DFT results

formula	space group	system	functional	remark	result
Ba2Ti6O11N2	Cm	-	DFT (r2SCAN)	-	B$_{0}$ 145 GPa
Ti3NbCo2	P4/mmm	-	DFT (r2SCAN)	-	elastic tensor component C$_{33}$ 205.4 GPa; elastic tensor component C$_{44}$ 69.48 GPa; Poisson's ratio ν$_{H}$ in the Hill approximation 0.356; polycrystalline longitudinal sound velocity 5.988 km/s; aggregate shear-wave velocity V$_{S}$ 2.835 km/s; θ$_{D}$ from elastic constants 390.4 K
S$_{3}$SiTl$_{2}$	P$\bar{1}$, triclinic	p-type conduction	HSE06+SOC	-	maximum S²σ/τ at 300 K 14 ×10¹⁰ W/(m K² s); maximum S²σ/τ at 600 K 31 ×10¹⁰ W/(m K² s); maximum S²σ/τ at 900 K 46 ×10¹⁰ W/(m K² s)
FNa$_{3}$Te	Pm$\bar{3}$m, cubic	(001) in-plane biaxial strain of +1%	PBEsol+D3(BJ)	-	CBM effective mass 0.23 m₀
Sn3Si3Bi	P3m1	-	DFT (r2SCAN)	-	average volume per atom 29.3 Å3/atom
Ba$_{2}$ErCl$_{7}$ (barium erbium chloride)	P2$_{1}$/c, monoclinic	-	r2SCAN+rVV10	-	modulus of rigidity (G) 16 GPa; modulus of elasticity 43 GPa
F-43m BAs(110) on R-3c Al2O3(01-12)	-	-	r2SCAN+rVV10	-	interfacial work of separation 1.12 J/m^2; d$_{min}$ (film–substrate) 1.50 Å; interface dipole Δ 1.91 eV
cubic RbI (100)/cubic Mg$_{3}$P$_{2}$ (100)	-	-	r2SCAN+rVV10 with HSE06 band edges	-	valence band offset (RbI relative to Mg$_{3}$P$_{2}$) -1.55 eV; conduction band offset (RbI relative to Mg$_{3}$P$_{2}$) 0.82 eV
cadmium tin phosphide chalcopyrite	-	-	r2SCAN+rVV10	-	one-dimensional rms displacement of Cd atoms at 298 K 0.120 Å; one-dimensional rms displacement of Sn atoms at 298 K 0.096 Å; one-dimensional rms displacement of P atoms at 298 K 0.099 Å
spinel CoCr2O4	Fd-3m	-	hybrid DFT (HSE06)	of the electrons alone, at long wavelengths	RI 2.17; Δn 0.000
CoGa$_{2}$Ir$_{2}$MnTi$_{2}$	P$\bar{4}$m2, tetragonal	-	DFT (r2SCAN)	-	calculated E$_{g}$ 0.00 eV
Li$_{2}$AgAuI$_{4}$ (lithium silver gold iodide)	I$\bar{4}$2m, tetragonal	-	r2SCAN+rVV10	-	calculated E$_{g}$ 2.22 eV
intermetallic Zr$_{2}$AgZn	P4/mmm, tetragonal	-	DFT (r2SCAN)	-	average volume per atom 19.1 Å3/atom
Rb$_{2}$Cd$_{3}$(SO$_{4}$)$_{3}$(OH)$_{2}$·2H$_{2}$O	Cmc2$_{1}$, orthorhombic	-	r2SCAN shifted to the HSE06 gap	-	long-wavelength index of refraction 1.60; ε$_{∞}$ 2.55; real part of the complex refractive index at 589 nm 1.61; long-wavelength refractive-index anisotropy 0.016; birefringence value (Δn) at λ = 589 nm 0.016; Abbe value 66
SrTmSi4N7	P63mc	-	r2SCAN shifted to the HSE06 gap	-	long-wavelength index of refraction 2.11; ε$_{∞}$ 4.44; real part of the complex refractive index at 589 nm 2.15; long-wavelength refractive-index anisotropy 0.010; birefringence value (Δn) at λ = 589 nm 0.013; Abbe value 36
trirutile MgSb$_{2}$O$_{6}$ (001)/chalcopyrite AgGaTe$_{2}$ (101)	-	-	r2SCAN+rVV10 with HSE06 band edges	-	valence band offset (MgSb$_{2}$O$_{6}$ relative to AgGaTe$_{2}$) -2.13 eV; conduction band offset (MgSb$_{2}$O$_{6}$ relative to AgGaTe$_{2}$) 0.08 eV
CoNiSi (cobalt nickel silicide)	Pnma, orthorhombic	Mo-for-Co substitution, 25% Mo substitution	WC	-	DOS within ~0.4 eV of E$_{F}$ 0.905 states/eV per atom; electron spin polarization in an energy window around E$_{F}$ -27.16 %; total magnetization of the cell 2.55 μB; maximum local spin moment 0.924 μB
intermetallic CuSn$_{5}$	Cmmm, orthorhombic	-	DFT-PBEsol	-	lowest optical-branch frequency at the BZ center (negative for an imaginary mode) -52.40 cm^-1
NaAg4Br5	I4/mmm	-	PBEsol+D3(BJ)	-	calculated E$_{g}$ 0.96 eV
intermetallic Zr$_{4}$ZnIn	C2/m, monoclinic	(100) slab, thickness t = 14.6 Å	DFT (r2SCAN)	-	DOS within ~0.2 eV of E$_{F}$ 1.024 states/eV per atom
intermetallic La$_{2}$Ni$_{2}$Zn$_{3}$Al	Cm, monoclinic	-	DFT (r2SCAN)	-	elastic modulus c$_{46}$ -0.3 GPa
CuCoCr$_{4}$S$_{8}$ (copper cobalt chromium sulfide)	F$\bar{4}$3m, cubic	-	r2SCAN+SOC	-	orbital magnetic moment of copper with spins along the a axis 0.015 μB; orbital magnetic moment of cobalt with spins along the a axis 0.096 μB; orbital magnetic moment of chromium with spins along the a axis -0.020 μB
BaPd$_{2}$S$_{4}$ (barium palladium sulfide)	P2$_{1}$/m, monoclinic	Cl-for-S substitution, 2e site (0.8, 0.25, 0.51)	DD-RSH-CAM	-	(+/0) defect level above the top of the valence band 0.63 eV; (+/0) defect level below the bottom of the conduction band 1.41 eV; (0/-) defect level above the top of the valence band 1.31 eV; (0/-) defect level below the bottom of the conduction band 0.73 eV
K4TlCe3Se8	R-3m	-	r2SCAN+rVV10	-	calculated electronic band gap E$_{g}$ with SOC included 0.00 eV
C$_{12}$H$_{10}$Cl$_{2}$CuN$_{2}$O$_{5}$	P$\bar{1}$, triclinic	-	hybrid DFT (HSE06)	-	calculated E$_{g}$ 3.04 eV
Be2STe	I-42d	+3.6% biaxial strain in the (001) plane	DFT (r2SCAN)	-	low-frequency dielectric constant 8.4
Pb5S3Se2	C2/m	Br substituting for S (site 1 of 2), 1 in 9	DFT (r2SCAN)	doubtful: it includes the strain energy of another functional's geometry	energy of substitution 0.13 eV
EuMn$_{7}$O$_{12}$ (europium manganese oxide)	Im$\bar{3}$, cubic	-	r2SCAN+U	-	average Bader volume of Eu 14.6 Å3; average Bader volume of Mn 8.1 Å3; average Bader volume of O 11.3 Å3
ordered In$_{0.25}$Al$_{0.75}$BO$_{3}$	R32, rhombohedral	electron transport	HSE06+SOC	-	maximum S²σ/τ at 300 K 3.1 ×10¹⁰ W/(m K² s); maximum S²σ/τ at 600 K 8.2 ×10¹⁰ W/(m K² s); maximum S²σ/τ at 900 K 14 ×10¹⁰ W/(m K² s)
NaTlIBr	R3m	-	r2SCAN+rVV10	-	average volume per atom 33.6 Å3/atom
ordered TiNBr$_{0.5}$Cl$_{0.5}$	Pmm2, orthorhombic	-	r2SCAN+rVV10 shifted to the HSE06 gap	-	long-wavelength index of refraction 2.65; ε$_{∞}$ 7.04; real part of the complex refractive index at 589 nm 2.81; long-wavelength refractive-index anisotropy 0.553; birefringence value (Δn) at λ = 589 nm 0.736; E$_{onset}$ (direct absorption, α = 1/μm) 1.60 eV
ilmenite-type potassium metaantimonate	-	at 600 kelvin	DFT (r2SCAN)	-	ω at 50% κ$_{ph}$ accumulation (100 nm grains) 72 cm^-1; ω at 90% κ$_{ph}$ accumulation (100 nm grains) 284 cm^-1